* YWO4 (C2): r²SCAN+U unit cell volume 293.3 Å³, number of atoms in the cell 24
* MgBe2BP2O8(PO4) (I-4): HSE volume of the unit cell (Z = 2) 411.5 Å³